Calculated properties

Boltzmann equation in r2SCAN+rVV10 predicts that NpTl4O5 (I4/m, #87) has a wave-like tunneling fraction of the lattice thermal conductivity at 300 K from the Boltzmann transport equation with r2SCAN of 19.57 % and an average phonon linewidth-to-frequency ratio at 300 K from the Boltzmann transport equation with r2SCAN of 7.31 %.

r2SCAN predicts that 3C-SiC (100) with a NbCr2 overlayer has an interfacial energy γ of 1.94 J/m².

r2SCAN+U predicts that CrSc2F8 (C2/m, #12) has an average Sc Bader charge of 2.26 e, an average Cr Bader charge of 1.65 e and an average F Bader charge of -0.77 e.

r2SCAN+rVV10 predicts that CaN2F2 (C2/m, #12) has a per-atom electron population of the occupied N(2p) states of 3.0, a DOS-weighted average of E − E_VBM over occupied N 2p states of -3.11 eV, a per-atom electron population of the occupied F(2p) states of 5.8 and a DOS-weighted average of E − E_VBM over occupied F 2p states of -0.71 eV.

r2SCAN + spin-orbit coupling predicts that p-type conduction in BiZnBa2P (P2_1/m, #11) (remark: The undoped crystal's own electrons and holes change the coefficient by 10 μV/K or more up to 10¹⁸ per cm³ at 600 K and up to 10¹⁹ at 900 K, and the second set's often at heavier doping and lower temperature too. Those values hang on the gap, and on giving electrons and holes the same relaxation time. r2SCAN usually makes a gap too narrow. HSE06 gives these bands a gap of 0.64 eV) has a S at carrier concentration 1e+18 cm⁻³ and T = 600 K of 300 uV/K, a S at carrier concentration 1e+19 cm⁻³ and T = 600 K of 264 uV/K and a S at carrier concentration 1e+20 cm⁻³ and T = 600 K of 114 uV/K.

GAM gives a neutral V_F center in a sheet of Sc2CF2 (35-atom host supercell) (remark: doubtful) a net μ_spin per cell of 0.997 Bohr magnetons.

the study of adsorption in HSE06 (starting from r2SCAN's structures) predicts that the Pb3Hg3Ho2 (112) surface (Pmmm, #47) has a hybrid-DFT (HSE06) adsorption energy for *H of -0.01 eV.

HSE06 predicts that ZnCu2GeTe2S2 (C2, #5) has a κph(300 K) along a from HSE06 Boltzmann transport calculations of 5.26 W/m-K, a BTE-calculated LTC along the b axis at 300 K using HSE06 of 5.39 W/m-K, a lattice thermal conductivity along the c axis at 300 K (BTE, HSE06) of 5.53 W/m-K, a HSE06 BTE mean free path Λ50 at 50% thermal conductivity accumulation at 300 K of 102.1 nm, a mean phonon thermal conductivity κph at 300 K for isotopically pure material (Boltzmann transport, HSE06) of 5.37 W/m-K and a 4ph share of heat-carrying phonon scattering at T = 300 K in HSE06 of 12.6 %.

r2SCAN gives a neutral V_Si center in wurtz-kesterite ZnAg2SiS4 (silicon chemical potential at its upper limit) a formation energy of 4.93 eV.

r2SCAN predicts that ZnMg14Sb (P-6m2, #187) has a R at λ = 450 nm of 86 %, a R at λ = 550 nm of 85 %, a R at λ = 633 nm of 85 % and a R at λ = 650 nm of 85 %.

r2SCAN gives Ga3PdCa2 (P6_3/mmc, #194) a Ca 3d projected DOS at the Fermi level (states/eV per Ca atom) of 0.29, a Pd 4d projected DOS at the Fermi level (states/eV per Pd atom) of 0.24, a Ga 4s projected DOS at the Fermi level (states/eV per Ga atom) of 0.056 and a Ga 4p projected DOS at the Fermi level (states/eV per Ga atom) of 0.40.

r2SCAN gives MgCdO2 (Pmmn) a bulk modulus divided by modulus of rigidity of 2.00, a P-wave velocity VP of 6.43 km/s, a shear wave velocity of 3.52 km/s, an average elastic wave velocity vm of 3.93 km/s, a Debye temperature (ΘD) of 522 K and a minimum phonon thermal conductivity of 1.5 W/m-K.

r2SCAN gives Ta3AlN (Cmcm) a CIE L* of 78, a CIELAB red-green coordinate a* of 0.00, a b* coordinate in CIELAB colour space of 3 and a C*ab of 3.

r2SCAN predicts that Au6RhHf2 (C2/m, #12) has an absolute value of the nuclear quadrupole coupling constant of hafnium of 314 MHz, a max. NQR freq. (Hf) of 67.3 MHz, a principal EFG component Vzz at the Rh site of -10.8 ×10²¹ V/m² and a (Vxx − Vyy)/Vzz at the Rh site of 0.44.

r2SCAN+rVV10 predicts that C3H2AgN3O3 (P2_1/c, #14) has an E_form of -0.20 eV atom⁻¹.

r2SCAN predicts that Pr2Ni2Sn (Immm) has a CIE L* of 79, a CIELAB red-green coordinate a* of -2, a b* coordinate in CIELAB colour space of 6 and a C*ab of 7.

r2SCAN gives Zn24V15O64As (Cm, #8) an E_form of -2.11 eV atom⁻¹.

HLE16 gives Sc2HfO5 (C2/c) a mean electronic dielectric constant ε∞ of 4.378 and a static refractive index n(0) averaged over directions of 2.092.

r2SCAN predicts that Al4Co4La3 (I-43m, #217) has a principal EFG component Vzz at the La site of -19.6 ×10²¹ V/m², a (Vxx − Vyy)/Vzz at the La site of 0.06, an absolute value of the nuclear quadrupole coupling constant of lanthanum of 97.6 MHz, a max. NQR freq. (La) of 20.9 MHz, a principal EFG component Vzz at the Co site of -1.72 ×10²¹ V/m² and a (Vxx − Vyy)/Vzz at the Co site of 0.06.

r2SCAN+rVV10 gives PbO (Pnma) an elastic tensor component C44 of 1.8 GPa, an elastic tensor component C55 of 8.3 GPa and an elastic tensor component C66 of 8.7 GPa.

r2SCAN predicts that Al2Pt3Mg2 (R-3m, #166) has a closest Pt–Al contact distance of 2.54 angstrom and a closest Mg–Pt contact distance of 2.75 angstrom.

r2SCAN gives BiInMnZr6 (P-6, #174) a DOS near EF (about ±0.4 eV) of 1.013 states/eV per atom.

r2SCAN+rVV10 predicts that Cu2AgRbCl4 (I222, #23) has an E_hull of 43 meV/atom, a crystal binding energy relative to isolated atoms of 3.22 eV atom⁻¹ and a density of 3.85 g/cm^3.

r2SCAN predicts that Os2Ti5 (R-3m, #166) has a computed Eg of 0.00 eV.